- Ti2CuIn (space group P4/mmm, No. 123): r2SCAN meta-GGA imaginary dielectric function ε2 (interband only) at 3 eV 13, imaginary dielectric function ε2 (interband only) at 5 eV 13
- CuAg2Zn3 (space group Cmmm, No. 65): r2SCAN meta-GGA imaginary dielectric function ε2 (interband only) at 0.5 eV 113, imaginary dielectric function ε2 (interband only) at 0.75 eV 45, imaginary dielectric function ε2 (interband only) at 1 eV 17, imaginary dielectric function ε2 (interband only) at 1.25 eV 6.9, imaginary dielectric function ε2 (interband only) at 1.5 eV 3.7, imaginary dielectric function ε2 (interband only) at 2 eV 3.2